[HSE06] SrMg₃Sn₂ [C2/m]: computed E_gap = 0.00 eV